Within r2SCANh, InGa3O6 (Cm) is found to have a volume of the unit cell (20 atoms) of 226.0 Å³. Within r2SCAN+rVV10, jacutingaite (HgPt$_2$Se$_3$) is found to have a unit cell volume (Z = 2) of 251.5 Å³. Within r2SCAN+rVV10, LiCuZrS3 (P21/m) is found to have a cell volume of 216.1 Å³ and a number of atoms in the cell of 12. Pu$_2$TeI$_2$ (R$\bar{3}$m) was studied in r2SCAN+rVV10, where its unit-cell volume (hexagonal axes) equals 546.3 Å³ and its number of atoms in the cell equals 15. CeMgPt (P$\bar{6}$2m) was studied in PBE, where its volume of the conventional unit cell (9 atoms) equals 201.6 Å³. Within r2SCAN, PdSnTe (P2$_1$3) is found to have a conventional cell volume of 283.8 Å³ and a number of atoms in the cell of 12. Within r2SCAN+SOC, Zn3SSe2 (Imm2) is found to have a volume of the unit cell (12 atoms) of 259.5 Å³. HfZrTi$_2$Ge$_2$Si$_6$ (C2) was studied in PET-OMat-S (machine-learned potential), where its cell volume equals 380.4 Å³ and its number of formula units Z equals 2. Al$_3$GaH$_{12}$ (R$\bar{3}$m) was studied in PET-OMat-S (machine-learned potential), where its unit cell volume (hexagonal axes) equals 572.6 Å³ and its number of formula units Z equals 3. Within r2SCAN, In2Al2As3Sb (R3m) is found to have a unit cell volume (hexagonal axes, 24 atoms) of 650.8 Å³. Within r2SCAN, Mg$_2$ZnO$_3$ (I4/mmm) is found to have a unit cell volume (12 atoms) of 113.1 Å³ and a volume per atom of 9.426 Å³. InGa$_3$P$_3$Sb (Pm) was studied in PET-OMat-S (machine-learned potential), where its cell volume V equals 195.9 Å³, its number of formula units Z equals 1 and its volume per atom equals 24.48 Å³. Within PBEsol, Hg$_2$Cu$_3$S$_3$Te$_2$ (R3m) is found to have a conventional cell volume (hexagonal axes) of 668.0 Å³ and a number of atoms in the cell of 30. ScTiNi$_4$Al$_2$ (Amm2) was studied in r2SCAN, where its unit-cell volume (16 atoms) equals 219.5 Å³ and its volume per atom equals 13.72 Å³. fluorite-type AuIn$_2$ was studied in LDA, where its volume of the conventional unit cell (Z = 4) equals 270.4 Å³. Within r2SCAN, Mg$_2$Al$_3$GaO$_8$ (Cm) is found to have a unit cell volume (28 atoms) of 244.5 Å³.